Computed values

## Hf4Ga2CN in P-3m1
r2SCAN results
conventional cell volume: 126.3 Å³
number of atoms in the cell: 8

## DySBr in Pmmn, no. 59
r²SCAN+rVV10 results
conventional cell volume: 173.2 Å³
number of atoms in the cell: 6